Simulation summary

[r²SCAN] K₂MgMo₂O₈·2H₂O [P1̄]: vibrational free energy (50 K) = 118 meV/atom, vibrational free energy (100 K) = 116 meV/atom, vibrational free energy (200 K) = 106 meV/atom, vibrational free energy (298 K) = 89 meV/atom, vibrational free energy (600 K) = 6 meV/atom, vibrational free energy (1000 K) = -153 meV/atom
[r2SCAN+rVV10] HgCdSe₂ [R3m]: vibrational free energy (50 K) = 18 meV/atom, vibrational free energy (100 K) = 9 meV/atom, vibrational free energy (200 K) = -24 meV/atom, vibrational free energy (298 K) = -67 meV/atom, vibrational free energy (600 K) = -246 meV/atom, vibrational free energy (1000 K) = -542 meV/atom
[r²SCAN] Ag₄TeSe₅ [I4/m]: vibrational free energy (50 K) = 17 meV/atom, vibrational free energy (100 K) = 9 meV/atom, vibrational free energy (200 K) = -22 meV/atom, vibrational free energy (298 K) = -64 meV/atom, vibrational free energy (600 K) = -239 meV/atom, vibrational free energy (1000 K) = -531 meV/atom
[r2SCAN+U] SrFeF5 [C2/c]: vibrational free energy (50 K) = 46 meV/atom, vibrational free energy (100 K) = 43 meV/atom, vibrational free energy (200 K) = 28 meV/atom, vibrational free energy (298 K) = 4 meV/atom, vibrational free energy (600 K) = -109 meV/atom, vibrational free energy (1000 K) = -317 meV/atom
[r²SCAN] Li7NbO6 [R3]: vibrational free energy (50 K) = 77 meV/atom, vibrational free energy (100 K) = 77 meV/atom, vibrational free energy (200 K) = 71 meV/atom, vibrational free energy (298 K) = 60 meV/atom, vibrational free energy (600 K) = -9 meV/atom, vibrational free energy (1000 K) = -154 meV/atom
[r2SCAN+U] SrV₄O₉ [P4/n]: vibrational free energy (50 K) = 74 meV/atom, vibrational free energy (100 K) = 73 meV/atom, vibrational free energy (200 K) = 64 meV/atom, vibrational free energy (298 K) = 48 meV/atom, vibrational free energy (600 K) = -34 meV/atom, vibrational free energy (1000 K) = -197 meV/atom
[r²SCAN] KLiPO₃F·H₂O [P2₁/c]: vibrational free energy (50 K) = 126 meV/atom, vibrational free energy (100 K) = 124 meV/atom, vibrational free energy (200 K) = 115 meV/atom, vibrational free energy (298 K) = 99 meV/atom, vibrational free energy (600 K) = 22 meV/atom, vibrational free energy (1000 K) = -129 meV/atom
[r²SCAN] Ca2Zr7O16 [R-3]: vibrational free energy (50 K) = 66 meV/atom, vibrational free energy (100 K) = 65 meV/atom, vibrational free energy (200 K) = 57 meV/atom, vibrational free energy (298 K) = 42 meV/atom, vibrational free energy (600 K) = -42 meV/atom, vibrational free energy (1000 K) = -207 meV/atom
[r2SCAN+U] BiNiIrO₆ [P4₂nm]: vibrational free energy (50 K) = 67 meV/atom, vibrational free energy (100 K) = 65 meV/atom, vibrational free energy (200 K) = 57 meV/atom, vibrational free energy (298 K) = 40 meV/atom, vibrational free energy (600 K) = -45 meV/atom, vibrational free energy (1000 K) = -214 meV/atom
[r²SCAN] Be₂Ge₂AsP₃ [C2]: vibrational free energy (50 K) = 59 meV/atom, vibrational free energy (100 K) = 58 meV/atom, vibrational free energy (200 K) = 48 meV/atom, vibrational free energy (298 K) = 30 meV/atom, vibrational free energy (600 K) = -62 meV/atom, vibrational free energy (1000 K) = -240 meV/atom
[r²SCAN] Y4N2SeS2 [C2/m]: vibrational free energy (50 K) = 45 meV/atom, vibrational free energy (100 K) = 43 meV/atom, vibrational free energy (200 K) = 29 meV/atom, vibrational free energy (298 K) = 5 meV/atom, vibrational free energy (600 K) = -107 meV/atom, vibrational free energy (1000 K) = -314 meV/atom
[r²SCAN] LaNi₂AsN [Cmcm]: vibrational free energy (50 K) = 38 meV/atom, vibrational free energy (100 K) = 35 meV/atom, vibrational free energy (200 K) = 20 meV/atom, vibrational free energy (298 K) = -6 meV/atom, vibrational free energy (600 K) = -127 meV/atom, vibrational free energy (1000 K) = -345 meV/atom
[r2SCAN+U] Magnéli phase V₅O₉: vibrational free energy (50 K) = 70 meV/atom, vibrational free energy (100 K) = 69 meV/atom, vibrational free energy (200 K) = 63 meV/atom, vibrational free energy (298 K) = 50 meV/atom, vibrational free energy (600 K) = -25 meV/atom, vibrational free energy (1000 K) = -181 meV/atom
[r²SCAN] Mo₂GaC MAX phase [P6₃/mmc]: vibrational free energy (50 K) = 50 meV/atom, vibrational free energy (100 K) = 48 meV/atom, vibrational free energy (200 K) = 35 meV/atom, vibrational free energy (298 K) = 12 meV/atom, vibrational free energy (600 K) = -95 meV/atom, vibrational free energy (1000 K) = -295 meV/atom
[r²SCAN] CdAlIO₆ [P3̄1c]: vibrational free energy (50 K) = 78 meV/atom, vibrational free energy (100 K) = 76 meV/atom, vibrational free energy (200 K) = 69 meV/atom, vibrational free energy (298 K) = 55 meV/atom, vibrational free energy (600 K) = -21 meV/atom, vibrational free energy (1000 K) = -176 meV/atom
[r²SCAN] KCuPO₄ [Cmce]: vibrational free energy (50 K) = 78 meV/atom, vibrational free energy (100 K) = 76 meV/atom, vibrational free energy (200 K) = 65 meV/atom, vibrational free energy (298 K) = 47 meV/atom, vibrational free energy (600 K) = -41 meV/atom, vibrational free energy (1000 K) = -212 meV/atom
[r²SCAN] SrPb₂O₂Se [P2₁/m]: vibrational free energy (50 K) = 33 meV/atom, vibrational free energy (100 K) = 27 meV/atom, vibrational free energy (200 K) = 4 meV/atom, vibrational free energy (298 K) = -30 meV/atom, vibrational free energy (600 K) = -176 meV/atom, vibrational free energy (1000 K) = -427 meV/atom
[r2SCAN+U] Mn(CO3)2 [P21/c]: vibrational free energy (50 K) = 115 meV/atom, vibrational free energy (100 K) = 114 meV/atom, vibrational free energy (200 K) = 109 meV/atom, vibrational free energy (298 K) = 98 meV/atom, vibrational free energy (600 K) = 38 meV/atom, vibrational free energy (1000 K) = -89 meV/atom
[r²SCAN] Ca₃Si₂As₄ [C2/c]: vibrational free energy (50 K) = 36 meV/atom, vibrational free energy (100 K) = 32 meV/atom, vibrational free energy (200 K) = 15 meV/atom, vibrational free energy (298 K) = -12 meV/atom, vibrational free energy (600 K) = -139 meV/atom, vibrational free energy (1000 K) = -365 meV/atom
[r2SCAN+rVV10] Bi₂Se₂S [R3m]: vibrational free energy (50 K) = 20 meV/atom, vibrational free energy (100 K) = 14 meV/atom, vibrational free energy (200 K) = -14 meV/atom, vibrational free energy (298 K) = -53 meV/atom, vibrational free energy (600 K) = -218 meV/atom, vibrational free energy (1000 K) = -496 meV/atom
[r²SCAN] Gd₃ZnAlS₇ [P6₃]: vibrational free energy (50 K) = 38 meV/atom, vibrational free energy (100 K) = 34 meV/atom, vibrational free energy (200 K) = 17 meV/atom, vibrational free energy (298 K) = -11 meV/atom, vibrational free energy (600 K) = -136 meV/atom, vibrational free energy (1000 K) = -361 meV/atom
[r²SCAN] perovskite-type CdGeO₃: vibrational free energy (50 K) = 64 meV/atom, vibrational free energy (100 K) = 63 meV/atom, vibrational free energy (200 K) = 54 meV/atom, vibrational free energy (298 K) = 37 meV/atom, vibrational free energy (600 K) = -50 meV/atom, vibrational free energy (1000 K) = -222 meV/atom
[r2SCAN+rVV10] Ca₂Sb [I4/mmm]: vibrational free energy (50 K) = 24 meV/atom, vibrational free energy (100 K) = 19 meV/atom, vibrational free energy (200 K) = -4 meV/atom, vibrational free energy (298 K) = -39 meV/atom, vibrational free energy (600 K) = -188 meV/atom, vibrational free energy (1000 K) = -447 meV/atom
[r²SCAN] Hf₄AlC₃ [P6₃/mmc]: vibrational free energy (50 K) = 59 meV/atom, vibrational free energy (100 K) = 57 meV/atom, vibrational free energy (200 K) = 45 meV/atom, vibrational free energy (298 K) = 26 meV/atom, vibrational free energy (600 K) = -73 meV/atom, vibrational free energy (1000 K) = -259 meV/atom
[r²SCAN] InGaF₆ [R3̄]: vibrational free energy (50 K) = 54 meV/atom, vibrational free energy (100 K) = 52 meV/atom, vibrational free energy (200 K) = 40 meV/atom, vibrational free energy (298 K) = 20 meV/atom, vibrational free energy (600 K) = -81 meV/atom, vibrational free energy (1000 K) = -271 meV/atom
[r2SCAN+rVV10] PdSe₆Br₂ [P1̄]: vibrational free energy (50 K) = 24 meV/atom, vibrational free energy (100 K) = 17 meV/atom, vibrational free energy (298 K) = -47 meV/atom, vibrational free energy (600 K) = -207 meV/atom, vibrational free energy (1000 K) = -478 meV/atom
[r²SCAN] Sm2SiO4Se [Pbcm]: vibrational free energy (50 K) = 68 meV/atom, vibrational free energy (100 K) = 65 meV/atom, vibrational free energy (200 K) = 54 meV/atom, vibrational free energy (298 K) = 34 meV/atom, vibrational free energy (600 K) = -61 meV/atom, vibrational free energy (1000 K) = -241 meV/atom
[r²SCAN] Sn₃O₄ [Pbam]: vibrational free energy (50 K) = 54 meV/atom, vibrational free energy (100 K) = 51 meV/atom, vibrational free energy (200 K) = 38 meV/atom, vibrational free energy (298 K) = 17 meV/atom, vibrational free energy (600 K) = -88 meV/atom, vibrational free energy (1000 K) = -282 meV/atom
[r²SCAN] wolframite-type GaNbO₄: vibrational free energy (50 K) = 72 meV/atom, vibrational free energy (100 K) = 71 meV/atom, vibrational free energy (200 K) = 64 meV/atom, vibrational free energy (298 K) = 50 meV/atom, vibrational free energy (600 K) = -28 meV/atom, vibrational free energy (1000 K) = -185 meV/atom
[r²SCAN] PbBi₂Nb₂O₉ [Cmc2₁]: vibrational free energy (50 K) = 56 meV/atom, vibrational free energy (100 K) = 53 meV/atom, vibrational free energy (200 K) = 39 meV/atom, vibrational free energy (298 K) = 17 meV/atom, vibrational free energy (600 K) = -88 meV/atom, vibrational free energy (1000 K) = -284 meV/atom
[r²SCAN] Sr₆CdSn(BO₃)₆ [R3̄]: vibrational free energy (50 K) = 87 meV/atom, vibrational free energy (100 K) = 85 meV/atom, vibrational free energy (200 K) = 75 meV/atom, vibrational free energy (298 K) = 59 meV/atom, vibrational free energy (600 K) = -25 meV/atom, vibrational free energy (1000 K) = -187 meV/atom
[r²SCAN] BaCu₃O₄ [Cmmm]: vibrational free energy (50 K) = 52 meV/atom, vibrational free energy (100 K) = 50 meV/atom, vibrational free energy (200 K) = 37 meV/atom, vibrational free energy (298 K) = 15 meV/atom, vibrational free energy (600 K) = -90 meV/atom, vibrational free energy (1000 K) = -287 meV/atom